Computed values

| crystal | space group | method | r2SCAN molecular adsorption energy of N2 [eV] |
|---|---|---|---|
| (10-14) LaPaC2 surface | #166 | DFT-r2SCAN | -0.78 |